First-principles data

r²SCAN gives orthorhombic Ba2BiAlS5 (barium bismuth aluminum sulfide) [#36] (remark: signs depend on the cell's orientation) a second-harmonic coefficient (d32) of 5.35 pm/V, a second-harmonic coefficient (d33) of 4.25 pm/V and a second-harmonic coefficient (d31) of 0.77 pm/V.
CHGNet 0.3.0 (machine-learned potential) predicts that cubic Sr3WO6 (strontium tungsten oxide) [#225] (at 3 GPa) has a volume of 15.5 Å³/atom.
r²SCAN gives tetragonal intermetallic BaAgAu2In [#119] an energy of formation of -0.55 eV/atom.
r²SCAN predicts that orthorhombic Eu3Ge5 (europium germanide) [#63] has a volume of 23.3 Å³/atom.
HSE06 gives F on O's site next to Mg on Ti's site in rutile TiO2 [P42/mnm] (remark: sensitive to the host's soft mode) a binding energy (positive if they attract) (Fermi level at mid-gap) of 0.24 eV, a binding energy (positive if they attract) (Fermi level at the host's own trapped electron's level) of 0.06 eV and a binding energy (positive if they attract) (between neutral defects) of 2.81 eV.
r²SCAN gives ZrNb3C4 [R-3m] an energy of formation of -0.74 eV/atom.
GGA-PBEsol gives monoclinic Ba2N2Te [#12] a bulk modulus of 41 GPa.
r²SCAN gives tetragonal intermetallic LaNiIn6 [#123] an elastic constant (C11) of 103 GPa, an elastic constant (C12) of 36.5 GPa, an elastic constant (C13) of 53.9 GPa, an elastic constant (C33) of 93.4 GPa, an elastic constant (C44) of 31.0 GPa and an elastic constant (C66) of 34.6 GPa.
r2SCAN+rVV10 predicts that I4/mmm Sr4As2O(001) on R3m Ga3PO7(11-20) has a shortest distance across of 2.36 Å.
r2SCAN+rVV10 shifted to the HSE06 gap gives orthorhombic C12H8Br2N4Ni [#43] a refractive index at 589 nm (along a) of 1.99, a refractive index at 589 nm (along b) of 2.04 and a refractive index at 589 nm (along c) of 1.69.
r2SCAN+rVV10 predicts that monoclinic K2MgZn2Se4 (potassium magnesium zinc selenide) [#12] has an energy of formation of -1.20 eV/atom.
r2SCAN+rVV10 predicts that Pnma ScAlO3(100) on Fd-3m Ge(110) has a work of separation of 0.846 J/m², a shortest distance across of 1.96 Å and an interface dipole of -0.874 eV.